{"formula": "Sn3GeTe3Se", "sg": "R3m", "xc": "PBEsol", "remark": "doubtful", "Sn3GeTe4–Sn3GeSe4 mixing energy (R3m endmembers as reference) [meV atom⁻¹]": 7.737}